ordered MnAs₁.₅P₂.₅ in P1, no. 1
functional: HSE06
unit cell volume (10 atoms): 155.0 Å³

rutile hafnium oxide
functional: PBEsol
unit cell volume: 74.02 Å³
number of formula units Z: 2
volume per atom: 12.34 Å³

LiTiV2O6 in Cm
functional: PBEsol
unit cell volume: 205.6 Å³
number of atoms in the cell: 20

In₅GaNAs₅ in Cm, no. 8
functional: r2SCAN
unit cell volume: 600.7 Å³
number of atoms in the cell: 24

KCuS₂ in Cmcm, no. 63
functional: r2SCANh
unit cell volume (16 atoms): 466.7 Å³

Fe₅CoTe₆ in R3̄, no. 148
functional: r2SCAN
unit cell volume (hexagonal axes): 726.0 Å³
number of atoms in the cell: 36
volume per atom: 20.17 Å³

W₂Mo₂Ru₃Rh in Pm, no. 6
functional: PET-OMat-S (machine-learned potential)
unit cell volume: 119.3 Å³
number of atoms in the cell: 8
volume per atom: 14.91 Å³

MgNpRuO₆ in P4₂nm, no. 102
functional: r2SCAN
unit cell volume (18 atoms): 211.1 Å³
volume per atom: 11.73 Å³

Cr₃MoFe₂ in Amm2, no. 38
functional: PBEsol
unit cell volume (12 atoms): 141.1 Å³
volume per atom: 11.76 Å³

BaCrO₃ in P6₃/mmc, no. 194
functional: r2SCAN+U
unit cell volume: 137.2 Å³
number of formula units Z: 2
volume per atom: 13.72 Å³

SrTi2O4 in Cmcm
functional: r2SCAN
unit cell volume (Z = 4): 319.8 Å³

Pm₃Pd₂₀P₇ in Fm3̄m, no. 225
functional: r2SCAN
unit cell volume: 1903 Å³
number of atoms in the cell: 120

SnHg₃S₄ in P4̄3m, no. 215
functional: LDA
unit cell volume: 211.4 Å³
number of formula units Z: 1

AcOCl in P4/nmm
functional: MACE-MPA-0+D3(BJ) (machine-learned potential)
unit cell volume: 123.1 Å³
number of atoms in the cell: 6

MnPd5Si in P4/mmm
functional: PBEsol
unit cell volume (7 atoms): 102.2 Å³
volume per atom: 14.60 Å³

Ag2PSe4 in Cmcm
functional: r2SCAN
unit cell volume (28 atoms): 676.5 Å³